Simulation summary

At the r2SCAN+rVV10 level, Eu2 I5 K1 (space group No. 14) shows an elastic stiffness C44 of 12.5 GPa, an elastic stiffness C55 of 11.1 GPa, an elastic stiffness C66 of 14.2 GPa, an elastic stiffness C15 of -0.7 GPa, an elastic stiffness C25 of 0.1 GPa and an elastic stiffness C35 of 0.0 GPa.

According to the study of adsorption in HSE06+D4 (starting from r2SCAN's structures), the (101) surface of ZrOsAs (space group Pnma) has a H adsorption energy (HSE06+D4) of -1.197 eV.

At the HSE06 level, Co1 Ni1 O6 Pu1 (space group No. 163) shows a calculated direct band gap of 2.17 eV.

At the r2SCAN level, Ga8 Ni3 Y3 (space group No. 8) shows a product of resistivity and electron mean free path along the least favourable axis of 33.7 ×10⁻¹⁶ Ω m².

According to r2SCAN+DMFT at 600 K with a fixed double counting, 1T-vanadium(IV) selenide (double counting: fixed, bands: r2scan, kelvin: 600) has a share of the density of states projected onto magnetic ions at the poorer gap edge in dynamical mean-field theory (0 if there is no gap or a wide band sets it) of 0.00 %.

According to mBEEF, Ni2MnFe (space group Pmm2) has a net magnetic moment μ of 1.9 μ_B/atom.

At the r2SCAN with HSE06 band edges level, a praseodymium dopant on a barium site (Pr_Ba) in Ba1 O8 P2 Si1 (space group No. 12) shows an unpaired electron count excluding 4f shells at charge +1 of 0.00, an unpaired electron count excluding 4f shells at charge 0 of 1, an unpaired electron count excluding 4f shells at charge -1 of 0.00 and an unpaired electron count excluding 4f shells at charge -2 of 1.

According to r2SCAN+rVV10, RaLa3Ga4 (space group Pmmn) (remark: the magnetic order is undecided) has a maximum local moment m_max of 0.12 μB, a magnetization of 0.04 T and a magnitude of the spin polarization at the Fermi level of 0.00 %.

According to r2SCAN+rVV10, tetragonal YSi2(001)/TiC(100) has a work per unit area to separate the interface into two free surfaces of 2.23 J/m², a smallest cross-interface atomic separation of 1.81 Å and a contact potential across the interface of -0.0778 eV.

According to r2SCAN, AlCr5S8 (space group F-43m) (at 300 K) has a frequency below which phonons contribute 50% of κ_L of 58 cm-1 and a frequency below which phonons contribute 90% of κ_L of 138 cm-1.

At the r2SCAN level, NbNi6Te2 (space group I4mm) shows a perceptual lightness L* of 80, an a* value of 2, a yellowness (b*) of 3 and a metric chroma C*_ab of 3.

According to r2SCAN, As1 C2 Hf4 In1 (space group No. 187) has a density of states at the Fermi level with spin-orbit coupling of 0.37 per eV per atom.

According to PBEsol, ordered Hf0.25Zr0.25Ti0.5PdCuAl (space group No. 121) has an enthalpy of formation of -0.6 eV/atom.

At the r2SCAN level, In4AlN3As2 (space group Cm) shows a lattice constant a of 12.41 Å, a unit cell dimension b of 3.717 Å, a c lattice constant of 9.385 Å, a density ρ of 6.087 g/cm3, an avg. NN distance r_NN of 2.172 Å and an interaxial angle β in the conventional cell of 121.3 deg.

At the r2SCAN+rVV10 level, Y3BiSb2 (space group Immm) shows a bulk modulus B_0 of 64 GPa.

At the r2SCAN level, Na4Cr2O8·3H2O (space group Fdd2) shows an electron m* (∥ c) of 10 m_0 and an electron effective mass along [100] of 22 m_0.